DFT results

Within SCAN+rVV10, C22H32Se4 (space group P-1) (remark: doubtful: it includes the strain energy of another functional's geometry) is found to have a heat of formation of -0.07 eV/atom.
F_O in monoclinic yttrium sesquioxide (most favourable growth environment for this defect, position 4i, (x, y, z) = (0.03, 0, 0.66)) was studied in r2SCAN with HSE06 band edges, where its formation energy (charge +1, Fermi level at VBM) equals -4.14 eV, its formation energy (charge 0, Fermi level at VBM) equals 1.11 eV and its formation energy (charge -1, Fermi level at VBM) equals 6.46 eV.
Within r²SCAN, ScPdZn (space group P6̄2m, No. 189) is found to have a Pd–Zn nearest-neighbor distance of 2.59 Å and a Sc–Pd nearest-neighbor distance of 2.80 Å.
Sr₃Bi₂Te₆ (space group R3̄m, No. 166) was studied in rev-vdW-DF2, where its direction-averaged hole mass m_h (harmonic mean) equals 0.669 m0.
Within r2SCAN+rVV10 shifted to the HSE06 gap, CaPaUS₆ (space group P3̄1c, No. 163) is found to have a computed energy difference ΔE (absorption onset minus band gap) of 0.46 eV, a direct absorption onset at α = 10 μm⁻¹ of 3.28 eV, an α_direct at λ = 589 nm of 0.00 per μm and an ideal solar cell efficiency for a 0.5 μm thick absorber with direct absorption only of 7.9 %.
Rh₂Al (space group Pnma, No. 62) was studied in r²SCAN, where its R(450 nm) equals 61 %, its R(550 nm) equals 68 %, its R(633 nm) equals 65 % and its R(650 nm) equals 66 %.
a-Si₃₆.₃₆O₄₅.₄₅N₁₈.₁₈ was studied in r2SCAN+rVV10 (remark: a learned potential made the glass), where its ρ equals 2.50 g cm⁻³.
Within r²SCAN, FePd₉Sn₂ (space group P4/mmm, No. 123) is found to have a bulk modulus B of 172 GPa.
RbAg₂(CO₃)₂ (space group P1̄, No. 2) was studied in r²SCAN, where its average partial charge on rubidium by Bader partitioning equals 0.90 e, its average partial charge on silver by Bader partitioning equals 0.84 e, its average partial charge on carbon by Bader partitioning equals 2.36 e and its average partial charge on oxygen by Bader partitioning equals -1.22 e.
Within r2SCAN+rVV10, C₁₆H₁₇N₃O₂ (space group P1̄, No. 2) is found to have an average partial charge on carbon by Bader partitioning of 0.25 e, an average partial charge on hydrogen by Bader partitioning of 0.15 e, an average partial charge on oxygen by Bader partitioning of -1.28 e and an average partial charge on nitrogen by Bader partitioning of -1.33 e.
Within r2SCAN+rVV10, Ti₅P₂Te₄ (space group R3̄m, No. 166) (remark: metallic, and in good metals electrons carry most of the heat) is found to have a Pugh ratio (K/G) of 1.68, a speed of sound (longitudinal) of 4.31 km/s, a speed of sound (transverse waves) of 2.48 km/s, an average sound velocity of 2.75 km/s, a T_D of 300 K and a minimum phonon thermal conductivity of 0.69 W m⁻¹ K⁻¹.
CaCuVTe3 (space group P21/m) (at 300 K) was studied in r2SCAN+rVV10, where its phonon frequency below which 50% of the heat is carried for a grain size of 100 nm equals 40 1/cm and its phonon frequency below which 90% of the heat is carried for a grain size of 100 nm equals 102 1/cm.
Within HSE, BaMg₅As₄ (space group P3̄m1, No. 164) (temperature: 300) is found to have a BTE-predicted c-direction phonon thermal conductivity κ_ph at 300 K in HSE06 of 1.42 W m⁻¹ K⁻¹.
Within r2SCAN+rVV10 with HSE06 band edges, Ccce AuSn4(010) on F-43m CdTe(100) (remark: this method failed a lab check: a barrier's change between two metals on one substrate) is found to have an n-type barrier height of 0.49 eV and a p-type barrier height of 0.81 eV.
Tl₂CuHgBr₆ (space group C2/m, No. 12) was studied in r2SCAN+rVV10 shifted to the HSE06 gap, where its computed energy difference ΔE (absorption onset minus band gap) equals 0.04 eV, its direct absorption onset at α = 10 μm⁻¹ equals 1.99 eV and its ideal solar cell efficiency for a 0.5 μm thick absorber with direct absorption only equals 20.0 %.
Within r2SCAN+rVV10 with HSE06 band edges, monolayer GeS stacked on monolayer SnS is found to have an electron barrier from SnS into GeS of -0.0964 eV.
CClN (space group Imm2, No. 44) was studied in GLLB-SC, where its m_e* equals 1.38 m0.
Measurements on Ti4O7 (P-1) find a formation enthalpy of -3389.6 kJ/mol (298 K). Within revPBE+D3, Magnéli phase tetratitanium heptaoxide is found to have a heat of formation of -2.88 eV/atom.
Within r²SCAN, Hf₃GaN (space group Cmcm, No. 63) is found to have a bulk modulus B of 170 GPa.
Y₃Pd₂Al₇ (space group R3̄m, No. 166) was studied in r²SCAN, where its shear modulus G equals 65.5 GPa, its Young modulus equals 161 GPa, its Poisson's ratio σ equals 0.23, its theoretical density equals 4.92 g cm⁻³, its bulk modulus equals 99.7 GPa and its elastic anisotropy (universal index) equals 0.03.
InSn₂Bi (space group P4/mmm, No. 123) was studied in r2SCAN+rVV10, where its Sn 5p-band center vs. E_F (occupied states) equals -3.25 eV, its Bi 6s orbital occupancy per atom equals 1.8, its Bi 6s-band center vs. E_F (occupied states) equals -10.79 eV, its Bi 6p orbital occupancy per atom equals 3.0 and its Bi 6p-band center vs. E_F (occupied states) equals -3.04 eV.
Sc₃SiSe₂ (space group C2/c, No. 15) was studied in r²SCAN, where its percent change in lattice parameter a per 1% change in volume equals 0.34, its axial strain ε_b (%) at a volume strain of 1% equals 0.32 and its % change in c per 1% change in cell volume equals 0.35.
Within r2SCAN+rVV10, YMg₂Bi₂ (space group P3̄m1, No. 164) is found to have an EFG V_zz (Bi) of -3.23 ×10²¹ V/m², an EFG asymmetry parameter η at the Bi site of 0.00, an unsigned quadrupole coupling constant (QCC) of Bi of 33.0 MHz and a highest Bi NQR frequency of 5.50 MHz.
Within HSE, the Oᵢ–O_N center in beta-trisilicon tetranitride (space group P6₃/m, No. 176) (remark: the host may rearrange around O_i(-2)) is found to have a complex binding energy ((O_N-Oᵢ)⁻ from O_N⁺ + Oᵢ²⁻, > 0 is attractive) of 3.35 eV.
Within r²SCAN, diffusion of Hf-site Y via Hf vacancies in polar orthorhombic hafnium(IV) oxide (-5 charge state) (remark: The r2SCAN search in the smaller supercell gave a path whose top lies 0.7 eV above this path's highest saddle in that same cell; The guest and the vacancy have formal charges of one sign, so they may repel, and be kept together only by the definition) is found to have a migration barrier along [0 0 1] of 2.36 eV, an energy at the top of the highest solute-atom jump of 2.24 eV, an activation barrier for migration along the (0 1 0) plane (upper bound) of 2.90 eV and an activation barrier for 3D migration (upper bound) of 4.23 eV.
POF (space group P2₁, No. 4) (+2.4% [001] uniaxial strain) was studied in SG4 (remark: doubtful), where its direction-averaged hole mass m_h (harmonic mean) equals 1.302 m0.
Ba₂Rh₅Si₄ (space group Fmmm, No. 69) was studied in r²SCAN, where its PDOS(E_F) of barium 5d orbitals per eV per atom of Ba equals 0.50, its PDOS(E_F) of rhodium 4d orbitals per eV per atom of Rh equals 0.49 and its PDOS(E_F) of silicon 3p orbitals per eV per atom of Si equals 0.42.
Li₃Ag₃PbBr₈ (space group R3̄m, No. 166) (wavelength: 266, thickness: 1200, diameter: 40, bias: 3, gap: HSE06, bands: semilocal) was studied in a photodiode's simulation (drift-diffusion, with HSE06's gap and AMSET on r2SCAN's bands), where its photodiode f_3dB equals 1.53 GHz, its quantum efficiency under 266 nm illumination equals 100 %, its product of 3 dB bandwidth and QE equals 1.53 GHz and its saturation current density J_sat equals 360.7 A/cm².
Within r²SCAN, La3Ir3Ga (space group Cmcm) is found to have an EFG V_zz (Ga) of 13.3 ×10²¹ V/m², an EFG asymmetry parameter η at the Ga site of 0.22, an unsigned quadrupole coupling constant (QCC) of Ga of 55.1 MHz and a highest Ga NQR frequency of 27.8 MHz.
Ca₂Y₂In₃ (space group R3̄m, No. 166) was studied in r²SCAN, where its dip position in the reflection spectrum equals 460 nm and its dip reflectance equals 47 %.
Within r2SCAN+rVV10 with HSE06 band edges, B_Te in alpha-germanium(II) telluride (at the allowed chemical potentials that minimize its formation energy) is found to have a defect formation energy with E_F halfway between the VBM and CBM of 2.05 eV.
C_O in BaAl₂(P₂O₇)₂ (space group P1̄, No. 2) (2i site at (0.23, 0.64, 0.98)) was studied in r2SCAN with HSE06 band edges, where its PL band width W(300 K) for electron capture by the +1 state equals 0.90 eV.